Calculated properties

Task: estimate the r2SCAN result for Au3InSn in Pmmn.
Answer: unscreened intraband plasma energy 6.36 eV, smallest principal value of unscreened ħω_p 5.97 eV, lowest plasmon excitation energy 9.83 eV, plasmonic FOM (−Re ε/Im ε) at 633 nm 1.2, solar-weighted absorptance of an optically thick sample 22 % and luminous transmittance T_lum for a 10 nm thin film 23 %

Task: estimate the r2SCAN+U result for MnIr2O5 in #31.
Answer: mass density 10.05 g cm⁻³, signed distance to the hull of all other phases (positive above) 67 meV per atom and DOS(EF) 0.35 per eV per atom

Task: estimate the r2SCAN result for Eu3In2O7 in #36.
Answer: total magnetic moment per atom 1.58 μ_B/atom

Task: estimate the r2SCAN+rVV10 shifted to the HSE06 gap result for Ba3P2S8 in #14.
Answer: photon energy hν at the 1 per micron onset of direct absorption 3.76 eV, calculated energy difference ΔE (absorption onset minus band gap) 0.54 eV, photon energy hν at the 10 per micron onset of direct absorption 4.29 eV, direct-transition absorption coefficient α(589 nm) 0.00 per μm and ideal solar cell efficiency for a 0.5 μm thick absorber with direct absorption only 0.5 %

Task: estimate the HSE06 result for a neutral Zr-on-Si antisite in Zr3MnAl3Si2 in P-62m (27-atom cell, from the pure elements) (remark: doubtful: it includes the strain energy of another functional's geometry).
Answer: formation energy E_f 4.74 eV

Task: estimate the r2SCAN result for MnPt4Zn5 in Pmma.
Answer: unsigned on-site spin magnetic moment (Mn, w/ SOC) 3.83 Bohr magnetons

Task: estimate the r2SCAN with HSE06 band edges result for Se substituting for P (SeP) in pyrite PtP2 (in the growth regime where the defect forms most readily) (remark: further charges may be stable).
Answer: formation energy (charge +1, Fermi level at VBM) -0.22 eV and formation energy (charge 0, Fermi level at VBM) 1.33 eV

Task: estimate the r2SCAN+rVV10 result for the (010) surface of Hg4TeS3 in Pmn21 (ending in Hg over Te).
Answer: shift of the outer Hg atoms toward the vacuum, relative to the slab midplane -0.75 Å

Q: What does PET-OMat-S (machine-learned potential) give for HgCd2STe2 in #5?
A: The bulk modulus K is 33 GPa.

Task: estimate the a dielectric-dependent hybrid + SOC result for the β-(Al0.25Ga0.75)2O3–β-Al0.75In0.25GaO3 heterointerface on a (010) β-Ga2O3 substrate (remark: this method failed a lab check: barrier for holes).
Answer: valence band discontinuity ΔEv (positive if higher in β-(Al0.25Ga0.75)2O3) 0.053 eV

Q: What does r2SCAN give for a (001) slab of orthorhombic La4Ni3O10 in #64 (top layer half a plane of O, then O)?
A: The tensile surface stress τ averaged over in-plane directions is 1.5 N/m.

Task: estimate the r2SCAN+rVV10 result for Au (111)/N-ended Ta2N (11−21) (ε-Fe2N type).
Answer: separation work 1.58 J/m^2, adhesion work (no more than twice the surface energy of the metal) 1.58 J/m^2 and interfacial distance 1.91 Å